DFT results

## tetragonal La<sub>2</sub>Pd<sub>4</sub>Sn<sub>3</sub>Si (space group P-4m2)
r²SCAN results
elastic stiffness constant C<sub>11</sub>: 151 GPa
elastic stiffness constant C<sub>12</sub>: 62.9 GPa
elastic stiffness constant C<sub>13</sub>: 95.5 GPa
elastic stiffness constant C<sub>33</sub>: 139 GPa
elastic stiffness constant C<sub>66</sub>: 22.9 GPa

## monoclinic NiTeSe<sub>4</sub> (space group C2/m)
r²SCAN+rVV10 results
elastic stiffness constant C<sub>46</sub>: -1.2 GPa

## monoclinic Hf<sub>3</sub>Ti<sub>4</sub>Sn<sub>2</sub> (space group C2/m)
r²SCAN results
elastic stiffness constant C<sub>44</sub>: 103 GPa
elastic stiffness constant C<sub>55</sub>: 55.8 GPa
elastic stiffness constant C<sub>66</sub>: 85.2 GPa
elastic stiffness constant C<sub>15</sub>: 0.7 GPa
elastic stiffness constant C<sub>25</sub>: 11.2 GPa
elastic stiffness constant C<sub>35</sub>: -7.2 GPa

## triclinic Mn<sub>2</sub>MoSe<sub>4</sub> (space group P1)
r²SCAN results
elastic stiffness constant C<sub>45</sub>: 0.1 GPa
elastic stiffness constant C<sub>46</sub>: -0.2 GPa
elastic stiffness constant C<sub>56</sub>: -0.2 GPa

## tetragonal MgZnSi<sub>2</sub>As<sub>4</sub> (space group I-4)
r²SCAN results
elastic stiffness constant C<sub>11</sub>: 110 GPa
elastic stiffness constant C<sub>12</sub>: 49.5 GPa
elastic stiffness constant C<sub>13</sub>: 55.1 GPa
elastic stiffness constant C<sub>33</sub>: 98.7 GPa
elastic stiffness constant C<sub>44</sub>: 52.6 GPa
elastic stiffness constant C<sub>66</sub>: 47.3 GPa

## monoclinic CoCr<sub>2</sub>Se<sub>3</sub>S (space group Cm)
r²SCAN and HSE06 results
elastic stiffness constant C<sub>44</sub>: 61.5 GPa
elastic stiffness constant C<sub>55</sub>: 48.6 GPa
elastic stiffness constant C<sub>66</sub>: 30.0 GPa
elastic stiffness constant C<sub>15</sub>: -5.2 GPa
elastic stiffness constant C<sub>25</sub>: 12.8 GPa
elastic stiffness constant C<sub>35</sub>: 3.7 GPa

## monoclinic C<sub>6</sub>H<sub>15</sub>NO<sub>8</sub> (space group P2<sub>1</sub>)
r²SCAN+rVV10 and r²SCAN results
elastic stiffness constant C<sub>44</sub>: 11.7 GPa
elastic stiffness constant C<sub>55</sub>: 6.3 GPa
elastic stiffness constant C<sub>66</sub>: 8.7 GPa
elastic stiffness constant C<sub>15</sub>: -1.8 GPa
elastic stiffness constant C<sub>25</sub>: -2.4 GPa
elastic stiffness constant C<sub>35</sub>: 1.6 GPa

## NaSmSe2 (space group R-3m)
r²SCAN+rVV10 results
elastic stiffness constant C<sub>11</sub>: 95.2 GPa
elastic stiffness constant C<sub>12</sub>: 25.0 GPa
elastic stiffness constant C<sub>13</sub>: 23.3 GPa
elastic stiffness constant C<sub>33</sub>: 58.8 GPa
elastic stiffness constant C<sub>44</sub>: 25.4 GPa
elastic stiffness constant C<sub>14</sub>: 5.9 GPa

## MgP2 (space group P21/c)
r²SCAN results
elastic stiffness constant C<sub>44</sub>: 14.9 GPa
elastic stiffness constant C<sub>55</sub>: 27.3 GPa
elastic stiffness constant C<sub>66</sub>: 29.7 GPa
elastic stiffness constant C<sub>15</sub>: -1.3 GPa
elastic stiffness constant C<sub>25</sub>: 4.6 GPa
elastic stiffness constant C<sub>35</sub>: -0.7 GPa

## rhombohedral Ba<sub>2</sub>CuZn<sub>6</sub>Al (space group R-3m)
r²SCAN results
elastic stiffness constant C<sub>11</sub>: 92.8 GPa
elastic stiffness constant C<sub>12</sub>: 44.5 GPa
elastic stiffness constant C<sub>13</sub>: 33.6 GPa
elastic stiffness constant C<sub>33</sub>: 85.7 GPa
elastic stiffness constant C<sub>44</sub>: 30.5 GPa
elastic stiffness constant C<sub>14</sub>: -8.2 GPa

## Ca2Mg(PO4)2·2H2O (space group P-1)
r²SCAN results
elastic stiffness constant C<sub>45</sub>: 1.3 GPa
elastic stiffness constant C<sub>46</sub>: -0.7 GPa
elastic stiffness constant C<sub>56</sub>: 3.8 GPa

## Ir4Sn3Si (space group Pm)
r²SCAN results
elastic stiffness constant C<sub>44</sub>: 30.1 GPa
elastic stiffness constant C<sub>55</sub>: 88.4 GPa
elastic stiffness constant C<sub>66</sub>: 95.8 GPa
elastic stiffness constant C<sub>15</sub>: 0.5 GPa
elastic stiffness constant C<sub>25</sub>: -5.9 GPa
elastic stiffness constant C<sub>35</sub>: 5.3 GPa

## cubic Y<sub>6</sub>Al<sub>2</sub>CN (space group Fm-3m)
r²SCAN results
elastic stiffness constant C<sub>11</sub>: 190 GPa
elastic stiffness constant C<sub>12</sub>: 38.2 GPa
elastic stiffness constant C<sub>44</sub>: 68.6 GPa

## MgZn2-type YRe<sub>2</sub>
r²SCAN results
elastic stiffness constant C<sub>11</sub>: 308 GPa
elastic stiffness constant C<sub>12</sub>: 177 GPa
elastic stiffness constant C<sub>13</sub>: 159 GPa
elastic stiffness constant C<sub>33</sub>: 319 GPa
elastic stiffness constant C<sub>44</sub>: 37.5 GPa

## monoclinic Ni(C<sub>2</sub>H<sub>8</sub>N<sub>2</sub>)(C<sub>2</sub>O<sub>4</sub>) (space group C2/m)
r²SCAN+rVV10 results
elastic stiffness constant C<sub>46</sub>: 4.7 GPa

## monoclinic SrPd<sub>2</sub>Sn<sub>2</sub> (space group C2/m)
r²SCAN results
elastic stiffness constant C<sub>11</sub>: 101 GPa
elastic stiffness constant C<sub>12</sub>: 61.5 GPa
elastic stiffness constant C<sub>13</sub>: 52.4 GPa
elastic stiffness constant C<sub>22</sub>: 103 GPa
elastic stiffness constant C<sub>23</sub>: 51.2 GPa
elastic stiffness constant C<sub>33</sub>: 97.4 GPa

## KAuCl4 (potassium tetrachloroaurate(III)) (space group P21/c, monoclinic)
r²SCAN+rVV10 results
elastic stiffness constant C<sub>11</sub>: 21.4 GPa
elastic stiffness constant C<sub>12</sub>: 13.6 GPa
elastic stiffness constant C<sub>13</sub>: 9.4 GPa
elastic stiffness constant C<sub>22</sub>: 26.1 GPa
elastic stiffness constant C<sub>23</sub>: 9.1 GPa
elastic stiffness constant C<sub>33</sub>: 34.2 GPa

## ScTiMo2C3 (space group Cm)
r²SCAN results
elastic stiffness constant C<sub>11</sub>: 389 GPa
elastic stiffness constant C<sub>12</sub>: 130 GPa
elastic stiffness constant C<sub>13</sub>: 125 GPa
elastic stiffness constant C<sub>22</sub>: 392 GPa
elastic stiffness constant C<sub>23</sub>: 93.1 GPa
elastic stiffness constant C<sub>33</sub>: 319 GPa

## LaCu2Ge2 (space group I4/mmm)
r²SCAN results
elastic stiffness constant C<sub>11</sub>: 184 GPa
elastic stiffness constant C<sub>12</sub>: 47.6 GPa
elastic stiffness constant C<sub>13</sub>: 75.8 GPa
elastic stiffness constant C<sub>33</sub>: 150 GPa
elastic stiffness constant C<sub>44</sub>: 65.1 GPa
elastic stiffness constant C<sub>66</sub>: 52.9 GPa

## orthorhombic ScIrZn<sub>2</sub> (space group Pmmn)
r²SCAN results
elastic stiffness constant C<sub>11</sub>: 245 GPa
elastic stiffness constant C<sub>12</sub>: 117 GPa
elastic stiffness constant C<sub>13</sub>: 84.2 GPa
elastic stiffness constant C<sub>22</sub>: 196 GPa
elastic stiffness constant C<sub>23</sub>: 106 GPa
elastic stiffness constant C<sub>33</sub>: 184 GPa

## orthorhombic CaU(PO<sub>4</sub>)<sub>2</sub> (space group Pnma)
r²SCAN+U results
elastic stiffness constant C<sub>44</sub>: 58.4 GPa
elastic stiffness constant C<sub>55</sub>: 53.3 GPa
elastic stiffness constant C<sub>66</sub>: 13.4 GPa

## trigonal NbMo<sub>3</sub>Ga<sub>2</sub>C<sub>2</sub> (space group P3m1)
r²SCAN results
elastic stiffness constant C<sub>11</sub>: 306 GPa
elastic stiffness constant C<sub>12</sub>: 98.1 GPa
elastic stiffness constant C<sub>13</sub>: 173 GPa
elastic stiffness constant C<sub>33</sub>: 293 GPa
elastic stiffness constant C<sub>44</sub>: 143 GPa
elastic stiffness constant C<sub>14</sub>: -3.4 GPa

## pentlandite-type Co<sub>8</sub>PdS<sub>8</sub>
r²SCAN results
elastic stiffness constant C<sub>11</sub>: 171 GPa
elastic stiffness constant C<sub>12</sub>: 50.5 GPa
elastic stiffness constant C<sub>44</sub>: 49.0 GPa

## tetragonal Ni<sub>4</sub>Ir (space group I4/m)
r²SCAN results
elastic stiffness constant C<sub>11</sub>: 353 GPa
elastic stiffness constant C<sub>12</sub>: 168 GPa
elastic stiffness constant C<sub>13</sub>: 195 GPa
elastic stiffness constant C<sub>33</sub>: 325 GPa
elastic stiffness constant C<sub>44</sub>: 145 GPa
elastic stiffness constant C<sub>66</sub>: 122 GPa